Calculated properties

Q: What does HSE06 + SOC give for electrons in PdSe (space group P42/m)?
A: The maximum power factor per unit relaxation time (PF/τ) at 300 K is 2.7 ×10¹⁰ W/(m K² s), the maximum power factor per unit relaxation time (PF/τ) at 600 K is 7.0 ×10¹⁰ W/(m K² s) and the maximum power factor per unit relaxation time (PF/τ) at 900 K is 18 ×10¹⁰ W/(m K² s).

Task: estimate the hybrid DFT (HSE06) result for Cd3S2Te2Zn (space group Pmm2, orthorhombic).
Answer: computed min. direct gap 1.509 eV

Task: estimate the hybrid DFT (HSE06) result for (VO)2(SeO3)2·5H2O (space group C2/c, monoclinic).
Answer: maximum absolute local magnetic moment on V (atomic-sphere integration) 0.72 μ_B

Q: What does DFT (r2SCAN) give for B2CrMn5W2 (space group P4/mbm, tetragonal)?
A: The average volume per atom is 11.2 A^3/atom.

Task: estimate the r2SCAN+rVV10 result for IrHBr4 (space group C2/c).
Answer: energy above the convex hull 56 meV atom⁻¹, cohesive energy per atom 2.93 eV/atom, volumetric mass density 5.20 g/cm³ and E_form (SOC) -0.288 eV/atom

Q: What does r2SCAN + SOC give for electrons in AgScP2S6 (space group P-31c)?
A: The Seebeck coefficient (1e+18 cm⁻³ doping, 900 K) is -800 uV/K, the Seebeck coefficient (1e+19 cm⁻³ doping, 900 K) is -601 uV/K, the Seebeck coefficient (1e+20 cm⁻³ doping, 900 K) is -402 uV/K and the Seebeck coefficient (1e+21 cm⁻³ doping, 900 K) is -201 uV/K.

Task: estimate the DFT (r2SCAN) result for Ca2InSn2 (space group P4/mbm).
Answer: density of states at the Fermi level with spin-orbit coupling 0.44 per eV per atom

Q: What does r2SCAN+rVV10 give for K3PaZr2Te6 (space group C2/m)?
A: The computed band-gap energy is 0.00 eV.

Task: estimate the r2SCAN+rVV10 result for ZrHSeCl (space group R3m).
Answer: principal component of the electric field gradient at the zirconium site 2.80 ×10²¹ V/m², Zr-site field-gradient asymmetry parameter 0.00, Zr NQCC (absolute value) 11.9 MHz, maximum zirconium nuclear quadrupole resonance (NQR) frequency 3.57 MHz, principal component of the electric field gradient at the hydrogen site -0.69 ×10²¹ V/m² and H-site field-gradient asymmetry parameter 0.00

Q: What does r2SCAN+U+rVV10 give for Cl6CrMnSn (space group Cc, monoclinic)?
A: The net magnetization is 0.00 Bohr magnetons per atom.

Q: What does mBEEF give for Pt2Sc3 (space group P-3m1, trigonal)?
A: The formation energy from the elements is -1.17 eV/atom.

Task: estimate the DFT (r2SCAN) result for the (0001) surface of Mg2Ni3P (space group R-3m, rhombohedral) (terminated by a half-occupied layer of P over Mg).
Answer: mean of the two principal surface stresses (tension positive) 2.0 N/m

Task: estimate the r2SCAN+U+rVV10 result for BaCl6Mn (space group C2/c, monoclinic).
Answer: density of states effective mass for electrons 1.1 mₑ, CB effective density of states at 300 K 2.8e+19 cm^-3, energy offset of the next same-spin conduction band 0.15 eV, ΔE from CBM to opposite-spin CBM 1.93 eV, hole effective mass mh* 6.3 mₑ and m*_DOS,h 9.6 mₑ

Task: estimate the DFT (r2SCAN) result for LaSF (space group P-6m2).
Answer: average Bader volume of La 19.2 Å3, average Bader volume of S 28.7 Å3 and average Bader volume of F 11.8 Å3

Q: What does DFT (r2SCAN) give for Fe3RhTa2 (space group P6_3/mmc, hexagonal)?
A: The maximum local spin magnetic moment μ_spin within a sphere is 2.61 μ_B and the energy by which the best altermagnetic configuration is favored over the best non-altermagnetic one is -202 meV per magnetic atom.

Task: estimate the DFT (r2SCAN) result for LaCeBeN3 (space group P21/m).
Answer: electron m* (∥ b) 0.63 mₑ, electron effective mass in a direction tilted 11 degrees from the c axis 0.78 mₑ and effective mass of conduction electrons along a direction inclined 11° to the reciprocal lattice vector a* 3.6 mₑ

Task: estimate the DFT (r2SCAN) result for Y2RuSi2 (space group C2/m).
Answer: bulk resistivity times mean free path along the axis where the product is largest 43.4 ×10⁻¹⁶ Ω m² and spin polarisation of the current 27 %

Q: What does hybrid DFT (HSE06) give for C on As's site next to S on As's site in zinc-blende GaAs (space group F-43m)?
A: The binding energy of the complex for Fermi level at the valence band maximum (positive = bound) is 0.30 eV, the binding energy of the complex for Fermi level in the middle of the gap (positive = bound) is 0.30 eV, the binding energy of the complex for Fermi level at the conduction band minimum (positive = bound) is 0.30 eV and the binding energy of the complex for neutral pair from neutral constituents (positive = bound) is 1.65 eV.

Task: estimate the hybrid DFT (HSE06) result for CaF6Nb (space group R-3m, rhombohedral).
Answer: computed band-gap energy 2.24 eV

Q: What does DFT (r2SCAN) give for Fe3Co4Ge2 (space group P-3m1)?
A: The G is 93 GPa and the tensile modulus is 239 GPa.

Task: estimate the r2SCAN+rVV10 result for Pd(111) on calcite-structured MgCO3(10−14) (remark: this method failed a lab check: a work of adhesion's change between two substrates).
Answer: separation work 0.64 J/m^2, work of adhesion (lesser of the work of separation and twice the metal surface energy) 0.64 J/m^2 and wetting angle 132 deg

Q: What does DFT (r2SCAN) give for Nb5Se8Sn (space group C2/m, monoclinic)?
A: The Nb–Se nearest-neighbor distance is 2.52 Å and the Sn–Se nearest-neighbor distance is 3.28 Å.

Q: What does DFT (r2SCAN) give for CuS3SbSr (space group P2_1/m, monoclinic)?
A: The average Bader volume of Sr is 18.9 Å3, the average Bader volume of Cu is 12.7 Å3, the average Bader volume of Sb is 19.6 Å3 and the average Bader volume of S is 28.4 Å3.

Task: estimate the DFT (r2SCAN) result for HfMoNb2 (space group Immm, orthorhombic).
Answer: ratio of absorption cross-section to particle volume for a small sphere suspended in water at wavelengths of 400 to 700 nm 12 μm²/μm³ and ratio of absorption cross-section to particle volume for a small sphere suspended in water at wavelengths of 700 to 1350 nm 4.6 μm²/μm³

Q: What does HSE03 give for F2FeO2Pb2 (space group I4/mmm, tetragonal)?
A: The minimum optical phonon frequency ω_min at the Γ point (imaginary modes negative) is -70.50 cm⁻¹.

Task: estimate the r2SCAN+U result for Au2MgNiO6 (space group C2/c, monoclinic).
Answer: K0 123 GPa

Q: What does DFT (r2SCAN) give for Al2InPd9 (space group P4/mmm, tetragonal)?
A: The principal component of the electric field gradient at the indium site is 1.57 ×10²¹ V/m², the In-site field-gradient asymmetry parameter is 0.00, the In NQCC (absolute value) is 29.3 MHz, the maximum indium nuclear quadrupole resonance (NQR) frequency is 4.88 MHz, the principal component of the electric field gradient at the aluminum site is -0.13 ×10²¹ V/m² and the Al-site field-gradient asymmetry parameter is 0.00.

Q: What does DFT (r2SCAN) give for the (0001) surface of ilmenite-type MnSnO3 (space group R-3)?
A: The surface ionization energy is 4.54 eV.

Q: What does r2SCAN+U+rVV10 give for C4H8O8V (space group Aea2, orthorhombic)?
A: The O 2p orbital occupancy per atom is 4.7 and the centre of gravity of the occupied O 2p states with respect to the top of the valence band is -4.48 eV.

Q: What does DFT (PBEsol) give for C2GaKO6 (space group R-3, rhombohedral)?
A: The formation energy from the elements is -1.72 eV/atom.

Q: What does DFT (r2SCAN) give for Sr5Pd2Zn5 (space group C2/m)?
A: The mean atoms-in-molecules (AIM) charge on Sr is 1.30 e, the mean atoms-in-molecules (AIM) charge on Pd is -1.28 e and the mean atoms-in-molecules (AIM) charge on Zn is -0.78 e.

Q: What does DFT (r2SCAN) give for AgInZr6 (space group Pm-3, cubic)?
A: The bulk resistivity at room temperature is 50.0 μΩ·cm.